Simulation summary

## barium bismuth oxide (Ba4Bi2O9) (P-1, triclinic), (01-1)-oriented surface
r²SCAN results
surface energy: 0.7 J/m²

## lithium terbium bismuth sulfide (Li3TbBi2S6) (C2/m, monoclinic)
r²SCAN results
volume: 21 Å³ per atom

## hafnium zirconium germanide (Hf2ZrGe) (Cmcm, orthorhombic)
r²SCAN results
field gradient Vzz (Hf): -3.64 ×10²¹ V/m²
field gradient's asymmetry (Hf): 0.89
quadrupole coupling size (Hf): 297 MHz
highest NQR line (Hf): 58.2 MHz
field gradient Vzz (Zr): -7.46 ×10²¹ V/m²
field gradient's asymmetry (Zr): 0.08

## YMgCo2 intermetallic (Pmma, orthorhombic)
r²SCAN results
density: 5.23 g/cm³
energy above competing phases: 20 meV/atom
cohesive energy: 3.92 eV/atom
states at Fermi level: 0.55 per eV per atom

## AuLaBaTe2Se (Cmcm, orthorhombic)
r2SCAN + spin-orbit coupling results
remark: The undoped crystal's own electrons and holes change the coefficient by 10 μV/K or more up to 10¹⁸ per cm³ at 900 K, and the second set's often at heavier doping and lower temperature too. Those values hang on the gap, and on giving electrons and holes the same relaxation time. r2SCAN usually makes a gap too narrow. HSE06 gives these bands a gap of 1.31 eV
undoped Seebeck coefficient (a, 900 K): -114 μV/K
undoped Seebeck coefficient (b, 600 K): 131 μV/K
undoped Seebeck coefficient (b, 900 K): 127 μV/K
undoped Seebeck coefficient (c, 600 K): -240 μV/K
undoped Seebeck coefficient (c, 900 K): -191 μV/K

## orthorhombic tungsten diphosphide, (100)-oriented surface, film 9.5 angstroms in thickness
HISS results
remark: doubtful: it includes the strain energy of another functional's geometry
surface energy: 2.9 J/m²

## Sr6PS4 (Cmcm)
r2SCAN+rVV10 results
electrons per atom (filled shells, P 3p): 4.9
band centre from the Fermi level (filled shells, P 3p): -2.31 eV
electrons per atom (filled shells, S 3p): 5.4
band centre from the Fermi level (filled shells, S 3p): -4.16 eV

## cesium gadolinium cadmium selenide (CsGdCdSe3) (Cmcm, orthorhombic), T = 300 K
r2SCAN+rVV10 results
lattice thermal conductivity within one 100 nm grain (a): 1.6 W/(m K)
lattice thermal conductivity within one 100 nm grain (b): 0.48 W/(m K)
lattice thermal conductivity within one 100 nm grain (c): 1.1 W/(m K)

## platinum gallium boride (Pt6Ga2B) (Fm-3m, cubic)
r²SCAN results
plasma frequency: 3.47 eV
rms Fermi velocity: 3.59 ×10⁵ m/s
resistivity times mean free path: 18.0 ×10⁻¹⁶ Ω m²

## rubidium barium osmium oxide (RbBa2OsO5) (Immm, orthorhombic)
r2SCAN shifted to the HSE06 gap results
calculated onset above band gap: 0.02 eV
onset of direct absorption at 10 per μm: 2.71 eV
direct absorption at 589 nm: 0.00 per μm
efficiency of an ideal solar cell 0.5 μm thick by direct absorption: 9.2 %

## film of Zr(0001) on La2O3(0001)
r2SCAN+rVV10 results
remark: this method failed a lab check: a work of adhesion's change between two substrates
work of separation: 1.71 J/m²
work of adhesion (at most twice the metal's surface energy): 1.71 J/m²
contact angle: 97.1 degrees

## RbPSeS2 (Immm, orthorhombic)
r2SCAN+rVV10 shifted to the HSE06 gap results
refractive index at 589 nm (along a): 2.37
refractive index at 589 nm (along b): 2.23
refractive index at 589 nm (along c): 2.44

## W2Cr intermetallic (I4/mmm, tetragonal)
r²SCAN results
nearest neighbours (W–Cr): 2.63 Å

## Np2K3O5F2 (I4/mmm, tetragonal)
r²SCAN results
energy above hull: 67 meV/atom
cohesive energy: 5.36 eV/atom
density: 5.63 g/cm³
formation energy with spin-orbit coupling: -3.102 eV/atom

## Mg14CoVO16 (P4/mmm)
r2SCAN+U results
rms displacement at 298 K (O, c): 0.063 Å
rms displacement at 298 K (O, perpendicular to c): 0.063 Å

## tantalum copper silicide (TaCuSi2) (P4/nmm, tetragonal), lattice fixed to that of HfCuSi2
r²SCAN results
calculated band gap: 0.0 eV

## SrMgPt intermetallic (P-62m, hexagonal)
r²SCAN results
colour CIELAB (L*): 83
colour CIELAB (a*): -4
colour CIELAB (b*): 18
colour CIELAB (C*): 18

## MgZrPd2Ga2 intermetallic (P-3m1, trigonal)
r²SCAN results
shear modulus: 41.3 GPa
Young's modulus: 110 GPa
Poisson ratio: 0.33
density: 7.68 g/cm³
hydrostatic bulk modulus: 104 GPa
universal anisotropy index: 0.78

## A-lanthanum oxide, complex of N substituting for O and Sr substituting for La
PBE0 results
remark: the host may rearrange around N_O–Sr_La(+4); N_O–Sr_La(+4) may not be converged; the host may rearrange around N_O(+5); N_O(+5) may not be converged
binding energy (positive if they attract) (N_O(+5) + Sr_La(-1) → N_O–Sr_La(+4)): 1.27 eV

## MnCaSbO6 (P-31c, trigonal)
r2SCAN+U results
site moments (Mn): 2.53 μB
site moments (O): -0.14 μB

## CaPbF6 (Fm-3m)
r²SCAN results
density: 3.74 g/cm³
energy above competing phases: 8 meV/atom
cohesive energy: 4.17 eV/atom

## hexagonal LaBr3(10-11)/cubic Si(110) interface, lattice match 3
r2SCAN+rVV10 results
work of separation: 0.530 J/m²
shortest distance across: 2.34 Å
interface dipole: -0.161 eV

## InAlTe3 (P21/c)
r2SCAN+rVV10 shifted to the HSE06 gap results
calculated onset above band gap: 0.49 eV
onset of direct absorption at 10 per μm: 2.14 eV
direct absorption at 589 nm: 8.7 per μm
efficiency of an ideal solar cell 0.5 μm thick by direct absorption: 20.3 %

## VFe2Ni9 (P4/mmm)
r²SCAN results
formation energy: -0.1 eV per atom